Calculated properties

Co3Pt (P4/mmm) | HSE12 | net moment per formula unit 6.66 μB
CoTeS8 (P1) | DFT-PBE | total spin moment 0.00 μB/formula unit
LiSbO3 (Pnna) | DFT-r2SCAN | net magnetic moment per formula unit 0.00 μB
RuKF6 (P312) | HLE17 (remark: another spin order may be lower) | magnetic moment 3.00 μB per formula unit
Tl2CuVCl6 (P-3m1) | r²SCAN+U+rVV10 | net moment per formula unit 2.0 μB
Mn2IrCo2PtAl2 (P-4m2) | DFT-HSE06 | net moment 10.33 μB per formula unit
B20 MnSi (P213) | PBEsol+SOC | net magnetic moment 0.99 μB per formula unit
Cs3Al4Rh2F21 (Cmcm) | r²SCAN+rVV10 | net magnetic moment per formula unit 0.00 μB
Cu4AlMo (C2) | DFT-HSE06 (remark: another spin order may be lower) | net moment per formula unit 1.00 μB
Co2BaSi (P63/mmc) | DFT (LDA) (remark: another spin order may be lower) | total magnetic moment 1.13 μB/formula unit
AlRuLa2O6 (P4/mmm) | DFT-PBEsol | net magnetic moment 0.00 μB/formula unit
Ga16Ge7CS8 (I-4) | r²SCANh | total magnetic moment 0.00 μB/formula unit
Hf4ScN5 (R-3m) | r²SCAN+rVV10 | net moment per formula unit 0.00 μB
VBiCa3O7 (I4mm) | DFT (LDA) (remark: another spin order may be lower) | total magnetic moment 0.71 μB/formula unit
Co2Sm2Si2B (C2/m) | DFT-r2SCAN (remark: 4f moments left out) | magnetic moment 0.00 μB/formula unit
tetragonal BiLaOS2 | optB86b-vdW | net moment per formula unit 0.00 μB
Mn2SeS (R3m) | DFT-r2SCAN | magnetic moment 0.00 μB per formula unit
CuCr2S4 (C2/m) | DFT-PBEsol (remark: not the ground state) | net moment 2.11 μB/formula unit
Ga2ZnRuNi2 (Cmmm) | DFT-r2SCAN | total spin moment 0.00 μB/formula unit
SnAgCa (P63mc) | DFT-r2SCAN | magnetic moment 0.00 μB per formula unit
Mn3Nb2Si (P63/mmc) | DFT-r2SCAN | total spin moment per formula unit 0.00 μB
AlMn (Pm-3m) | PBEsol+SOC (remark: another spin order may be lower) | total magnetic moment 1.87 μB per formula unit
ZnRbCl3 (Cmc21) | r²SCAN+rVV10 | total magnetic moment 0.00 μB/formula unit
MnZn2F6 (C2/m) | r²SCANh (remark: the magnetic order is undecided) | total spin moment 0.00 μB/formula unit